First-principles data

Calculations on Mn₂Co₅SiB₂ (space group P4/mbm) with r2SCAN yield a bulk resistivity times mean free path along the axis where the product is largest of 28.3 ×10⁻¹⁶ Ω m² and a current spin polarisation P of 51 %.
Calculations on Ti₂NiPtAl₂ (space group P6̄m2) with r2SCAN yield a bulk resistivity times mean free path along the axis where the product is largest of 22.8 ×10⁻¹⁶ Ω m².
Calculations on TaV2Co5 (space group I4/mmm) with r2SCAN yield a bulk resistivity times mean free path along the axis where the product is largest of 17.9 ×10⁻¹⁶ Ω m² and a current spin polarisation P of 72 %.
Calculations on Ti₅NbPd₄ (space group P4/mmm) with r2SCAN yield a bulk resistivity times mean free path along the axis where the product is largest of 26.6 ×10⁻¹⁶ Ω m².
Calculations on Sr₂ZnIn₄Ga₃ (space group P4̄m2) with r2SCAN yield a bulk resistivity times mean free path along the axis where the product is largest of 61.1 ×10⁻¹⁶ Ω m².
With r2SCAN, we obtain for YPt₄CuGa₂ (space group R3̄m) a bulk resistivity times mean free path along the axis where the product is largest of 36.1 ×10⁻¹⁶ Ω m².
Calculations on Y2Rh4Pt2B (space group I4/mmm) with r2SCAN yield a bulk resistivity times mean free path along the axis where the product is largest of 10.2 ×10⁻¹⁶ Ω m².
Calculations on Sc4Rh2Pd (space group R-3m) with r2SCAN yield a bulk resistivity times mean free path along the axis where the product is largest of 15.1 ×10⁻¹⁶ Ω m².
With r2SCAN, we obtain for L10 AgAu a bulk resistivity times mean free path along the axis where the product is largest of 10.3 ×10⁻¹⁶ Ω m².
With r2SCAN, we obtain for Zn₃GaO₄ (space group I4̄2m) a bulk resistivity times mean free path along the axis where the product is largest of 27.7 ×10⁻¹⁶ Ω m².
With r2SCAN, we obtain for CuSn (space group Pnma) a bulk resistivity times mean free path along the axis where the product is largest of 15.3 ×10⁻¹⁶ Ω m².
With r2SCAN, we obtain for HfNi₅Pt₆ (space group Cmmm) a bulk resistivity times mean free path along the axis where the product is largest of 12.2 ×10⁻¹⁶ Ω m² and a current spin polarisation P of 38 %.
With r2SCAN, we obtain for Y₆Ru₅Zn (space group Immm) a bulk resistivity times mean free path along the axis where the product is largest of 15.8 ×10⁻¹⁶ Ω m².
With r2SCAN, we obtain for ScNi3P2 (space group C2/m) a bulk resistivity times mean free path along the axis where the product is largest of 32.6 ×10⁻¹⁶ Ω m².
With r2SCAN, we obtain for BaSrGa₂Ge₂ (space group P6₃/mmc) a bulk resistivity times mean free path along the axis where the product is largest of 25.2 ×10⁻¹⁶ Ω m².
Calculations on VMoSi (space group P-62m) with r2SCAN yield a bulk resistivity times mean free path along the axis where the product is largest of 41.1 ×10⁻¹⁶ Ω m².
With r2SCAN, we obtain for CrMnP2 (space group Pmc21) a bulk resistivity times mean free path along the axis where the product is largest of 26.4 ×10⁻¹⁶ Ω m².
Calculations on Pd₁₂Pt₃In (space group P4/mmm) with r2SCAN yield a bulk resistivity times mean free path along the axis where the product is largest of 14.4 ×10⁻¹⁶ Ω m² and a current spin polarisation P of 19 %.
Calculations on SrIn₃ (space group P6₃/mmc) with r2SCAN yield a bulk resistivity times mean free path along the axis where the product is largest of 17.5 ×10⁻¹⁶ Ω m².
Calculations on La₂Ni₃Ru (space group R3̄m) with r2SCAN yield a bulk resistivity times mean free path along the axis where the product is largest of 18.4 ×10⁻¹⁶ Ω m².
With r2SCAN, we obtain for MgPd₆Au₅ (space group Cmmm) a bulk resistivity times mean free path along the axis where the product is largest of 16.0 ×10⁻¹⁶ Ω m².
Calculations on CuAgZnAl (space group P4mm) with r2SCAN yield a bulk resistivity times mean free path along the axis where the product is largest of 12.3 ×10⁻¹⁶ Ω m².
Calculations on Rh4Ge3Si (space group Pm) with r2SCAN yield a bulk resistivity times mean free path along the axis where the product is largest of 43.1 ×10⁻¹⁶ Ω m².
Calculations on Ni₃Bi₂Te₂ (space group C2/m) with r2SCAN+rVV10 yield a bulk resistivity times mean free path along the axis where the product is largest of 21.5 ×10⁻¹⁶ Ω m².